Simulation summary

r²SCAN run on monoclinic Ag₃Ta₅S₁₂ (#8) finished: volume of the conventional unit cell (Z = 2) = 832.8 Å³
r²SCAN run on orthorhombic SrLaY₄O₈ (#31) finished: volume of the conventional unit cell (28 atoms) = 408.8 Å³
HSE run on tetragonal ordered In₀.₅Ga₀.₅As (#129) finished: volume of the conventional unit cell = 177.3 Å³, number of atoms in the cell = 8
rigid-ion Morse (force field) run on monoclinic ZrSn₃O₈ (#8) finished: volume of the conventional unit cell (Z = 2) = 342.1 Å³, volume per atom = 14.25 Å³
r²SCAN run on orthorhombic Pd₄Ag₅ (#71) finished: volume of the conventional unit cell = 290.1 Å³, number of atoms in the cell = 18, volume per atom = 16.12 Å³
PET-OMAD-S (machine-learned potential) run on orthorhombic Ta₂NbVSi₄ (#47) finished: volume of the conventional unit cell (8 atoms) = 118.2 Å³
SevenNet-0 (machine-learned potential) run on SnSi2Ge3 (Imm2) finished: volume of the conventional unit cell (Z = 2) = 288.9 Å³
MACE-MPA-0 (machine-learned potential) run on monoclinic Ta₄Ru₂N₃ (#12) finished: volume of the conventional unit cell = 228.6 Å³, number of formula units Z = 2
r2SCAN+rVV10 run on trigonal RbK₂TbV₂O₈ (#164) finished: volume of the conventional unit cell (Z = 1) = 229.7 Å³, volume per atom = 16.41 Å³
r²SCAN run on Sc5CoGa2 (Pbam) finished: volume of the conventional unit cell = 311.7 Å³, number of atoms in the cell = 16
HSE run on PdPtZn10 (C2/m) finished: volume of the conventional unit cell = 345.8 Å³, number of atoms in the cell = 24
GGA-PBEsol run on monoclinic OsRu₃P₈ (#12) finished: volume of the conventional unit cell (24 atoms) = 344.5 Å³, volume per atom = 14.35 Å³